With r2SCAN+rVV10, we obtain for ordered Sn₀.₅Ge₀.₅Te in Pm (300 K) a κph ∥ a of 2.2 W m-1 K-1, a κ_lat (b axis) of 2.9 W m-1 K-1 and a lattice thermal conductivity along the c axis of 2.2 W m-1 K-1. Calculations on KAsF₆ in R3̄ with r²SCAN yield an electron effective mass in the ab plane of 0.94 mₑ and an effective electron mass in the c direction of 0.92 mₑ. Calculations on La₆ZnSi₂ in Immm with r²SCAN yield a bulk modulus of 37 GPa. Calculations on a W atom occupying a Pt lattice site in Cr3Si-type Ti₃Pt (1 out of 8) with PET-OMAD-S (machine-learned potential) yield a substitutional energy of 2.76 eV. With r2SCAN + SOC, we obtain for hole carriers in hexagonal Y₂O₃ in P3̄m1 a maximum power factor per unit relaxation time (PF/τ) for Seebeck magnitudes ≥ 100 μV/K at 300 K of 12 ×10¹⁰ W/(m K² s). Calculations on ErZn3P3 in P63/mmc with HSE06 yield a κL along a at 300 K (HSE06, BTE) of 4.90 W m-1 K-1, a b-axis lattice thermal conductivity at 300 K (HSE06, phonon BTE) of 4.90 W m-1 K-1, a HSE06 lattice thermal conductivity κ_lat in the c direction at 300 K from the phonon Boltzmann equation of 1.09 W m-1 K-1, a phonon mean free path at 50% cumulative lattice thermal conductivity at 300 K (BTE, HSE06) of 15.0 nm, an orientation-averaged phonon thermal conductivity at 300 K excluding phonon-isotope scattering (BTE with the HSE06 hybrid functional) of 3.72 W m-1 K-1 and a proportion of heat-carrying phonon scattering due to 4-phonon interactions at 300 K (Peierls-Boltzmann equation, HSE06 hybrid functional) of 14.9 %. With r²SCAN, we obtain for La2CuN2 in I4/mmm an E_form of -1.17 eV/atom. Calculations on K2BiAlTe4 in I-42m with r2SCAN+rVV10 yield an electron effective mass in the ab plane of 0.71 mₑ and an effective electron mass in the c direction of 0.25 mₑ. Calculations on BaFe₃(PO₄)₃ in Imma with r2SCAN+U yield a modulus of rigidity of 54.8 GPa, a modulus of elasticity of 142 GPa, a Poisson's coefficient ν of 0.29, a D_calc of 4.12 g/cc, an incompressibility K of 114 GPa and a universal anisotropy factor AU of 0.18. With optB86b-vdW, we obtain for MgLaPd₂ in R3̄m a DOS within ~0.4 eV of EF of 0.469 states/eV per atom. Calculations on Cd₂MnICl₅ in Cm with optB86b-vdW (remark: doubtful: it includes the strain energy of another functional's geometry) yield an E_form of -1.16 eV/atom. Calculations on Ce₂UNpN₄ in P2/m with r²SCAN yield a magnitude of the spin contribution to the cerium magnetic moment in the presence of SOC of 0.55 μ_B, a magnitude of the spin contribution to the uranium magnetic moment in the presence of SOC of 1.07 μ_B and a magnitude of the spin contribution to the neptunium magnetic moment in the presence of SOC of 2.65 μ_B. With HSE06 + SOC, we obtain for holes in NaBC6H3F5 in P21 a Seebeck coefficient at 900 K and a carrier concentration of 1e+18 cm⁻³ of 816 μV/K, a Seebeck coefficient at 900 K and a carrier concentration of 1e+19 cm⁻³ of 618 μV/K, a Seebeck coefficient at 900 K and a carrier concentration of 1e+20 cm⁻³ of 419 μV/K and a Seebeck coefficient at 900 K and a carrier concentration of 1e+21 cm⁻³ of 220 μV/K. With r2SCAN+rVV10, we obtain for C₁₀H₁₄N₂NiO₆ in P2₁ a modulus of rigidity of 11.6 GPa, a modulus of elasticity of 29.6 GPa, a Poisson's coefficient ν of 0.28, a D_calc of 1.66 g/cc, an incompressibility K of 20.3 GPa and a universal anisotropy factor AU of 3.1. Calculations on an O atom occupying an As lattice site in K₂GeAs₂ in Ibam (at the chemical potential limit most favorable to the defect) with r2SCAN+rVV10 with HSE06 band edges (remark: further charges may be stable) yield a midgap formation energy of 1.27 eV. With r²SCAN, we obtain for the O 1s core level of LaTaO4 in Pbca (reference: IrO2, in space group 136) a binding energy relative to the valence band maximum of 527.85 eV, a core-level shift of -2.15 eV, an initial-state core-level shift of -3.54 eV and a screening correction to the initial-state core-level shift of 1.39 eV. With r2SCAN+rVV10, we obtain for C₁₈H₁₆IS₈ in P1̄ an E_form of 0.07 eV/atom. Calculations on electrons as charge carriers in ordered Mg₀.₅Cd₀.₂₅Zn₀.₂₅S in I4̄2m with r2SCAN + SOC yield a Seebeck coefficient at 300 K and a carrier concentration of 1e+18 cm⁻³ of -310 μV/K, a Seebeck coefficient at 300 K and a carrier concentration of 1e+19 cm⁻³ of -133 μV/K and a Seebeck coefficient at 300 K and a carrier concentration of 1e+20 cm⁻³ of -36 μV/K. Calculations on Zn₃InSi in Cmcm with r²SCAN yield a D_calc of 6.25 g/cc, an energy above the convex hull of competing phases of 53 meV/atom, a cohesive energy of 2.25 eV/atom and a DOS at EF of 0.28 per eV per atom. Calculations on MgPuO₄ in P2₁/c with r2SCAN+U yield an E_form of -2.74 eV/atom. Calculations on Cd2RuF8 in C2/m with r²SCAN yield an energy above the hull (EAH) of 46 meV/atom, a cohesive energy of 3.62 eV/atom and a D_calc of 5.15 g/cc. Calculations on MoSbOF9 in P21/c (gap: HSE06) with the Bethe-Salpeter equation (on r2SCAN's bands) yield a BSE-calculated electron–hole binding energy of the lowest-lying spin-singlet exciton of 3.864 eV, an energy difference ΔE between the first non-dark singlet state and the lowest singlet state of 1496 meV and an E(S1) − E(T1) of 255.8 meV. With r²SCAN, we obtain for Sc₂IrZn in Fm3̄m a bulk modulus of 128 GPa. Calculations on zircon-type EuCrO₄ with PBEsol+U yield an ε(0) of 8.4.